Simulation summary

With r2SCAN, we obtain for YRu2RhB (space group P4/mmm) a CIELAB lightness L* of 72, a CIELAB red-green coordinate a* of 0.00, a color parameter b* of -11 and a CIELAB chroma C* of 11.